Simulation summary

Compound, Space group, System, measured, Functional, Remark, Result
Re3Se4Te2, P-3m1, -, -, HSE06, doubtful: it includes the strain energy of another functional's geometry, E_f 0.07 eV per atom
BaGeRuO6, P312, -, -, r2SCAN, -, convex hull distance ΔE_hull 55 meV atom⁻¹; cohesion energy 5.04 eV per atom; volumetric mass density 5.21 g/cc
TaC2H6SeCl5, Cmc21, -, -, r²SCAN+rVV10, -, main component V_zz of the EFG tensor at Se -38.6 ×10²¹ V/m²; asymmetry parameter of the electric field gradient at Se 0.58
LiCu2Bi8Sb, P3m1, -, -, r²SCAN+rVV10, -, shear modulus μ 14 GPa; elastic modulus 36 GPa
C4CaCr4, I4/m, -, -, r2SCAN, -, average interband dielectric loss factor ε″ over the 800–2500 nm band 31
Na3PaS6Sn2, C2/m, -, -, r2SCAN, -, E_f -1.28 eV per atom
BaIrSn, P21/c, -, -, r2SCAN, -, E_f -0.56 eV per atom
AgHg2AlS4, I-42m, -, -, r2SCAN, signs depend on the cell's orientation, Pockels tensor component r41 (electronic part) 3.18 pm/V; Pockels tensor component r63 (electronic part) 3.11 pm/V
LuGeTe3, P-31m, -, -, r²SCAN+rVV10, -, mean atomic volume 32.6 Å³ per atom
B8 barium oxide, -, -, -, r2SCAN, -, Ba-projected mean phonon frequency 103 cm-1; O-projected mean phonon frequency 248 cm-1
C2InSSc4, P-6m2, -, -, HISS, -, theoretical E_gap 0.00 eV
AlNiSi2Sr, I-4m2, -, -, r2SCAN, -, main component V_zz of the EFG tensor at Si 2.48 ×10²¹ V/m²; asymmetry parameter of the electric field gradient at Si 0.01
Ge3SeTe4Y8, R-3m, -, -, r²SCAN+rVV10, -, yttrium 4d density of states at the Fermi energy per eV per yttrium atom 0.43; germanium 4s density of states at the Fermi energy per eV per germanium atom 0.002; germanium 4p density of states at the Fermi energy per eV per germanium atom 0.081; tellurium 5s density of states at the Fermi energy per eV per tellurium atom 0.002; tellurium 5p density of states at the Fermi energy per eV per tellurium atom 0.060; selenium 4p density of states at the Fermi energy per eV per selenium atom 0.037
BClSe, Amm2, uniaxial [010] strain of +2%, -, HSE06+D3, -, a-axis length 3.202 Å; cell parameter along the b axis 7.717 Å; c-axis lattice parameter 6.502 Å; volumetric mass density 2.588 g/cc; average nearest-neighbour interatomic distance 1.799 Å; minimum first-shell coordination distance d_min of Se 1.961 Å
ordered Mg0.875Cd0.0625Zn0.0625O, Pmmm, T = 300 K, -, r2SCAN, -, frequency below which phonons contribute 50% of κ_L in 100 nm grains 156 cm-1; frequency below which phonons contribute 90% of κ_L in 100 nm grains 354 cm-1
CuLaNiP2, I-4m2, -, -, r2SCAN, "metallic, and in good metals electrons carry most of the heat", "K/μ 2.28; v_l 5.14 km/s; S-wave velocity V_S 2.70 km/s; v_m 3.02 km/s; θ_Debye 353 K; κ_L,min 0.90 W m⁻¹ K⁻¹"
tungsten trioxide, Pbcn, uniaxial [100] strain of +0.5%, "unstrained WO3 (orthorhombic, Pbcn): density 7160 kg/m³, or 7.16 g/cm³ (298 K)", HSE06, -, a-axis length 7.607 Å; cell parameter along the b axis 7.710 Å; c-axis lattice parameter 7.527 Å; volumetric mass density 6.977 g/cc; average nearest-neighbour interatomic distance 1.775 Å; minimum first-shell coordination distance d_min of W 1.760 Å
GaGeIr, F-43m, using the CoGaGe cell parameters, -, SevenNet-l3i5 (machine-learned potential), -, lowest optical phonon frequency at Γ (imaginary shown as negative) 207.6 cm-1
Ba2F2Se3Sn, Pnma, -, -, r²SCAN+rVV10 and r²SCAN, -, Fröhlich polaron constant α of conduction electrons 2.53; ⟨ħω_LO⟩ 28 meV
AuGe2Sr2, C2/m, -, -, r2SCAN, -, strontium 4d density of states at the Fermi energy per eV per strontium atom 0.37; gold 5d density of states at the Fermi energy per eV per gold atom 0.11; germanium 4s density of states at the Fermi energy per eV per germanium atom 0.010; germanium 4p density of states at the Fermi energy per eV per germanium atom 0.56
B2 IrAl, Pm-3m, -, -, PBEsol, without LO-TO splitting, maximum zone-center phonon frequency (no LO-TO splitting) 292 cm-1
In4NiRh3, I4/mmm, -, -, r2SCAN, -, E_f -0.39 eV per atom
GaRh2SbTa2, I-42d, -, -, r2SCAN, -, "K/μ 2.45; v_l 5.02 km/s; S-wave velocity V_S 2.58 km/s; v_m 2.89 km/s; θ_Debye 326 K; κ_L,min 0.81 W m⁻¹ K⁻¹"
Hf2Co2Si, Cmmm, -, -, r2SCAN, -, Néel temperature 401 K; mean-field ordering temperature 552 K; Curie-Weiss temperature θ_CW 199 K
Sc2NiZn3, R-3m, -, -, r2SCAN, -, mean Bader effective charge Q_B of Sc 1.47 e; mean Bader effective charge Q_B of Ni -1.00 e; mean Bader effective charge Q_B of Zn -0.65 e
Ca3GeLi5N5, P1, -, -, r2SCAN, -, mean atomic volume 12.8 Å³ per atom
La2Pt3ZnGe4, P-4m2, -, -, r2SCAN, -, minimum platinum–germanium bond distance d_min 2.50 Å; minimum zinc–germanium bond distance d_min 2.58 Å; minimum lanthanum–germanium bond distance d_min 3.31 Å
AsSiTe3, R-3, "O_{Te}, defect formation energy minimized over growth conditions", -, r²SCAN+rVV10 with HSE06 band edges, further charges may be stable, formation energy (E_F = E_g/2) 2.61 eV
Ba6CaMg, I4/mmm, -, -, r2SCAN, -, minimum barium–calcium bond distance d_min 3.94 Å; minimum barium–magnesium bond distance d_min 3.94 Å; distance between nearest barium atoms 4.48 Å
a-O66.67Si33.33, -, "P_{O}, averaged across sites, E_F - E_VBM = 0 eV, reservoirs: black phosphorus and O2 molecules", -, r2SCAN, the same calculation in HSE06 failed its lab check; a learned potential made the glass, formation energy in charge state +1 5.04 eV; formation energy in charge state 0 6.70 eV; formation energy in charge state -1 10.72 eV
CaCrOF4, Fdd2, -, -, PBE+U, -, E_f -3.15 eV per atom
ZnSiAsP, Cc, -, -, r²SCAN shifted to the HSE06 gap, -, n(589 nm) at 17° from the a axis 3.46; index of refraction for b-polarized light (589 nm) 3.47; n(589 nm) at 19° from c 3.51